{"formula": "Ti4Os5Ge", "sg": "C2/m", "case": "(101) slab", "xc": "r2SCAN", "work function [eV]": 4.7}